Computed values

At the PBEsol level, Ga4TiHf3Sb4 (space group No. 107) shows a unit-cell volume of 484.2 Å³, a number of formula units Z of 2 and a volume per atom of 20.18 Å³.
According to PET-OMat-S (machine-learned potential), PbGeCl4 (space group No. 12) has a unit-cell volume (12 atoms) of 321.0 Å³.
According to PBEsol, GaAl2EuSi (space group No. 107) has a unit-cell volume (Z = 2) of 188.8 Å³ and a volume per atom of 18.88 Å³.
At the revPBE+D3(BJ) level, S (space group No. 154) (remark: doubtful: it relaxed to a cell whose proportions differ from the given one's by over 8%) shows a unit-cell volume of 64.57 Å³ and a number of atoms in the cell of 3.
According to HSE06+D3, CuAsTeSe (space group No. 62) has a unit-cell volume (16 atoms) of 369.0 Å³.
According to HISS, Rh2BaP2 (space group No. 139) has a unit-cell volume of 192.9 Å³ and a number of formula units Z of 2.
According to HSE06+D3, wurtzite MgTe has a unit-cell volume of 128.2 Å³ and a number of formula units Z of 2.
At the LDA level, AlGa2P3 (space group No. 156) shows a unit-cell volume (Z = 1) of 120.5 Å³ and a volume per atom of 20.08 Å³.
At the r2SCAN level, ZnSc3 (space group No. 194) shows a unit-cell volume of 169.9 Å³ and a number of atoms in the cell of 8.
At the LAK level, ZnSe (space group P63/mmc) shows a unit-cell volume (4 atoms) of 79.31 Å³.
According to r2SCAN, V6Si5 (space group Ibam) has a unit-cell volume of 568.9 Å³ and a number of formula units Z of 4.
At the r2SCAN level, pyrite-type SiAs2 (space group Pa-3) shows a unit-cell volume (12 atoms) of 222.0 Å³.